Simulation summary

| compound | functional | conventional cell volume (8 atoms) [Å³] |
|---|---|---|
| rocksalt hafnium carbide | PBE | 100.4 |